{"compound": "orthorhombic Ti₄PtZn₃", "space_group": "Pmma, no. 51", "method": "r2SCAN", "total DOS at the Fermi energy calculated with SOC [per eV per atom]": 0.61, "E_coh (SOC) [eV per atom]": 3.95}
{"compound": "orthorhombic Ti₃Ta₂MoB₄", "space_group": "Amm2, no. 38", "method": "r2SCAN", "total DOS at the Fermi energy calculated with SOC [per eV per atom]": 0.53}
{"compound": "Cs2TlCu2Cl6", "space_group": "C2/m", "method": "r2SCAN+rVV10", "total DOS at the Fermi energy calculated with SOC [per eV per atom]": 0.60}
{"compound": "CuAgAuZn", "space_group": "F-43m", "method": "r2SCAN", "total DOS at the Fermi energy calculated with SOC [per eV per atom]": 0.27}
{"compound": "monoclinic Nb₃InSn", "space_group": "P2₁/m, no. 11", "method": "r2SCAN", "total DOS at the Fermi energy calculated with SOC [per eV per atom]": 0.48}
{"compound": "hexagonal Hf₂Zr₃Sb₃", "space_group": "P6₃/mcm, no. 193", "method": "r2SCAN", "total DOS at the Fermi energy calculated with SOC [per eV per atom]": 0.68}
{"compound": "orthorhombic LaBiScO₂", "space_group": "Cmcm, no. 63", "method": "r2SCAN", "total DOS at the Fermi energy calculated with SOC [per eV per atom]": 0.14}
{"compound": "rhombohedral La₂Ir₅B₂", "space_group": "R3̄m, no. 166", "method": "r2SCAN", "total DOS at the Fermi energy calculated with SOC [per eV per atom]": 0.31, "E_coh (SOC) [eV per atom]": 6.53}
{"compound": "Fe3Pt", "space_group": "I4/mmm", "method": "r2SCAN", "total DOS at the Fermi energy calculated with SOC [per eV per atom]": 0.54, "E_coh (SOC) [eV per atom]": 4.89}
{"compound": "orthorhombic Sc₁₄HfAl", "space_group": "Amm2, no. 38", "method": "r2SCAN", "total DOS at the Fermi energy calculated with SOC [per eV per atom]": 0.98, "E_coh (SOC) [eV per atom]": 4.10}
{"compound": "WNi3Pt4", "space_group": "I4/mmm", "method": "r2SCAN", "total DOS at the Fermi energy calculated with SOC [per eV per atom]": 0.93, "E_coh (SOC) [eV per atom]": 5.40}
{"compound": "orthorhombic Hf₂IrSi₂", "space_group": "Immm, no. 71", "method": "r2SCAN", "total DOS at the Fermi energy calculated with SOC [per eV per atom]": 0.50, "E_coh (SOC) [eV per atom]": 6.54}
{"compound": "monoclinic CuHg₂F₈", "space_group": "C2/m, no. 12", "method": "r2SCAN", "total DOS at the Fermi energy calculated with SOC [per eV per atom]": 0.21}
{"compound": "tetragonal Sc₂ZrSb₃", "space_group": "I4/mmm, no. 139", "method": "r2SCAN+rVV10", "total DOS at the Fermi energy calculated with SOC [per eV per atom]": 0.36}
{"compound": "tetragonal Sr₂Rh₄SnBi₃", "space_group": "P4̄m2, no. 115", "method": "r2SCAN", "total DOS at the Fermi energy calculated with SOC [per eV per atom]": 0.58}
{"compound": "rhombohedral La₄Pt₃", "space_group": "R3̄c, no. 167", "method": "r2SCAN", "total DOS at the Fermi energy calculated with SOC [per eV per atom]": 0.81, "E_coh (SOC) [eV per atom]": 5.50}
{"compound": "cubic Hf₃TiN", "space_group": "Pm3̄m, no. 221", "method": "r2SCAN", "total DOS at the Fermi energy calculated with SOC [per eV per atom]": 0.52, "E_coh (SOC) [eV per atom]": 6.28}
{"compound": "Sr3Au3Zn2", "space_group": "Cmcm", "method": "r2SCAN", "total DOS at the Fermi energy calculated with SOC [per eV per atom]": 0.51}
{"compound": "hexagonal ZrPtAl", "space_group": "P6̄2c, no. 190", "method": "r2SCAN", "total DOS at the Fermi energy calculated with SOC [per eV per atom]": 0.47, "E_coh (SOC) [eV per atom]": 5.92}
{"compound": "rhombohedral UHfN₂", "space_group": "R3̄m, no. 166", "method": "r2SCAN", "total DOS at the Fermi energy calculated with SOC [per eV per atom]": 0.40}
{"compound": "Ti6InSn", "space_group": "Pm-3", "method": "r2SCAN", "total DOS at the Fermi energy calculated with SOC [per eV per atom]": 0.71}
{"compound": "NiIr", "space_group": "Pnma", "method": "r2SCAN", "total DOS at the Fermi energy calculated with SOC [per eV per atom]": 1.19, "E_coh (SOC) [eV per atom]": 5.45}
{"compound": "tetragonal Sc₅Ru₄Hg", "space_group": "P4/mmm, no. 123", "method": "r2SCAN", "total DOS at the Fermi energy calculated with SOC [per eV per atom]": 0.54}
{"compound": "orthorhombic Ga₅P₃Te₃", "space_group": "Pmm2, no. 25", "method": "r2SCAN+rVV10", "total DOS at the Fermi energy calculated with SOC [per eV per atom]": 0.03}